At the r²SCAN level, the Ta<sub>3</sub>WMo<sub>2</sub>(100) surface (space group Cmmm, no. 65) (film thickness 9.2 Å) shows a surface energy of 2.77 J/m².
According to r2SCAN+rVV10, the Si<sub>2</sub>O<sub>3</sub>Se(110) surface (space group Ima2, no. 46) has a surface energy of 1.21 J/m².
At the r²SCAN level, the Ca<sub>2</sub>Ir<sub>2</sub>Si(11-1) surface (space group C2/c, no. 15) (outermost layer Ca, subsurface Si) shows a surface energy of 1.08 J/m².
According to r2SCAN+rVV10, the (01-15) surface of Li3ZnF6 (space group R3) has a surface energy of 0.54 J/m².
At the r2SCAN+rVV10 level, the (116) surface of MgCdGe2P4 (space group I-4) shows a surface energy of 0.97 J/m².
At the r²SCAN level, the A15 V<sub>3</sub>Pt(111) surface (space group Pm-3n, no. 223) shows a surface energy of 2.85 J/m².
According to r²SCAN, the (10-10) surface of HfZr2 (space group P6/mmm) (17.1 Å film) has a surface energy of 2.13 J/m².
According to HSE, the L-Mg<sub>2</sub>NF(110) surface (film thickness 8.9 Å) has a surface energy of 2.20 J/m².